DFT results

| Compound | Symmetry | System | Method | Result |
|---|---|---|---|---|
| Co2PtPd2Ni3 | Pmm2 | - | PET-OMat-S (machine-learned potential) | softest optical mode frequency at q = 0 (negative if unstable) 102.0 cm^-1 |
| cubic double perovskite Ba₂ZnUO₆ | - | - | r2SCAN | optical permittivity ε_opt 4.51; lowest zone-centre optical mode frequency -23 cm^-1; top of the phonon spectrum at Γ with the LO–TO correction applied 743 cm^-1 |
| KFeO₂ (potassium ferrite) | I4̄, tetragonal | - | r2SCAN+U | net magnetic moment μ 0.14 Bohr magnetons per atom |
| Tl2Cu2Sn3Se8 | C2/m | - | r2SCAN | atomic volume 28.0 Å³/atom |
| CaLaNiN | Cmcm | - | r2SCAN | mass density 5.29 g/cm3; signed distance to the hull of all other phases (positive above) 64 meV atom⁻¹; cohesion energy 4.62 eV atom⁻¹; electronic density of states at the Fermi level N(EF) 0.38 per eV per atom |
| NaYHgS₃ | P2₁/m, monoclinic | - | r2SCAN+rVV10 | net magnetic moment μ 0.00 Bohr magnetons per atom |
| Y₄O₄TeSe | P4/mmm, tetragonal | temperature: 300 | PET-OMat, anharmonic (SCPH), at 300 K, on a structure that the potential relaxed and DFT didn't | equilibrium volume at 300 K (SCPH, MLIP) 19.00 Å³/atom |
| AgNCO | R3m, rhombohedral | same cell size and shape as NaNCO | TASK | effective mass of electrons 0.64 mₑ |